r²SCAN, against HSE06's band edges gives an Al_Ti center in TiSi2O6 in C2/c a defect's donor level, below the conduction-band bottom of 4.78 eV. PBEsol predicts that MoHfO4(20-1) in C2/m has a surface energy of 0.9 J/m2. r2SCAN predicts that Ni2CsF6 in Fd-3m has an energy of formation of -2.4 eV/atom. r2SCAN gives Y2RhIr3P4 in P-4m2 a mean interband ε2 from 800 to 2500 nm of 22.